Simulation summary

FeCuTeO6 (P42nm) / r²SCAN+U / μ_Cu -1.01 μB / μ_Fe 3.94 μB
Al2Mo3W3 (Pmm2) / DFT (PBEsol) / average volume per atom 15 Å^3/atom
WAgAsO6 (P-31c) / DFT (r2SCAN) / Vzz at the Ag nucleus -0.44 ×10²¹ V/m² / EFG asymmetry parameter η at the Ag site 0.00 / Vzz at the W nucleus 15.8 ×10²¹ V/m² / EFG asymmetry parameter η at the W site 0.00 / Vzz at the As nucleus -0.69 ×10²¹ V/m² / EFG asymmetry parameter η at the As site 0.00
MoTeO6 (R-3) / DFT (r2SCAN) / electron density-of-states effective mass 1.6 m0 / CB effective density of states at 300 K 5.1e+19 cm⁻³ / ΔE to next CB 0.76 eV / valence-band hole effective mass 3.4 m0 / valence band DOS mass 8.2 m0 / effective density of states for holes at T = 300 K 5.8e+20 cm⁻³
Y2O2Te (P63/mmc) / DFT (r2SCAN) / Vzz at the Y nucleus -2.01 ×10²¹ V/m² / EFG asymmetry parameter η at the Y site 0.00 / Vzz at the O nucleus -2.20 ×10²¹ V/m² / EFG asymmetry parameter η at the O site 0.00 / abs(CQ) for O 1.36 MHz / O NQR frequency ν_NQR (highest line) 0.408 MHz
Ti3WP6O24 (R3), oxygen vacancy (V_O), 9b site (0.02, 0.82, 0.05) / r²SCAN with HSE06 band edges (remark: further charges may be stable) / E_ZPL (hole capture, initial charge +1) 2.68 eV / relaxation energy for hole capture in charge state +1 0.82 eV / average vibrational quantum for hole capture by a center of charge +1 115 meV / lower bound to the Huang-Rhys S factor for hole capture at a centre in charge state +1 7.1 / classical NMP hole-capture barrier (initial charge state +1) 1.06 eV / photoluminescence peak energy for radiative recombination of a valence-band hole with the defect in charge state +1 1.86 eV
amorphous Al39Y26Si18Ba17 oxynitride with 41% N / DFT (r2SCAN) (remark: a learned potential made the glass) / low-frequency dielectric constant 12.863
GaRu5Sc4 (P4/mmm) / DFT (r2SCAN) / unscreened Drude plasma frequency ħω_p 5.95 eV / unscreened plasma energy (minimum over polarisation directions) 4.55 eV / lowest plasmon energy ħω_pl 11.56 eV / opaque-surface solar absorptance α_sol 40 % / daylight transmittance of a 10 nm film 38 % / width of the hyperbolic region 0.00 eV
SrCaU2O8 (R-3m) / DFT (r2SCAN) / distance to the convex hull 1 meV/atom / cohesive energy 6.59 eV atom⁻¹ / ρ 7.66 g/cc / spin-orbit-corrected formation energy per atom -3.498 eV atom⁻¹
AlRbTe2 (I4/mcm) / r²SCAN + SOC / valence-band spin splitting 0.00 meV / valence-band spin-splitting constant 0.00 eV Å / conduction-band spin splitting Δc 0.00 meV / spin-splitting coefficient αCB 0.00 eV Å
KSc(C2O4)2·2H2O (P6222) / r²SCAN+rVV10 / nearest-neighbour bond length d(H–O) 0.97 angstrom / nearest-neighbour bond length d(C–O) 1.25 angstrom / nearest-neighbour bond length d(Sc–O) 2.16 angstrom / nearest-neighbour bond length d(K–O) 2.78 angstrom
CoMnY2Ge2C (Cm) / DFT (r2SCAN) / Drude plasma frequency 1.86 eV / rms band velocity at the Fermi level 2.19 ×10⁵ m/s / bulk resistivity × electron mean free path 34.4 ×10⁻¹⁶ Ω m² / minimum unscreened plasma frequency 1.11 eV / ωp,max 2.30 eV / ρ0λ along the best axis 23.2 ×10⁻¹⁶ Ω m²